With MACE-MPA-0 (machine-learned potential), we obtain for SrCuSb (P-6m2) a volume of the conventional unit cell of 80.93 Å³, a number of formula units Z of 1 and a volume per atom of 26.98 Å³. Calculations on Ag₂CuNi₉ (C2/m, no. 12) with r²SCAN yield a volume of the conventional unit cell of 282.3 Å³, a number of formula units Z of 2 and a volume per atom of 11.76 Å³. With GGA-PBEsol, we obtain for Al₇As₃Sb₄ (R3m, no. 160) a volume of the conventional unit cell (hexagonal axes, Z = 3) of 1114 Å³ and a volume per atom of 26.52 Å³. With HSE, we obtain for SrCO3 (R3m) a volume of the conventional unit cell (hexagonal axes) of 196.6 Å³ and a number of formula units Z of 3.